Within DFT (r2SCAN), Zr$_{3}$PtO in #63 is found to have an electrons per atom (filled shells, Zr 4d) of 2.9, a band centre from the Fermi level (filled shells, Zr 4d) of -2.45 eV, an electrons per atom (filled shells, Pt 5d) of 8.8, a band centre from the Fermi level (filled shells, Pt 5d) of -4.27 eV, an electrons per atom (filled shells, O 2p) of 4.9 and a band centre from the Fermi level (filled shells, O 2p) of -7.19 eV.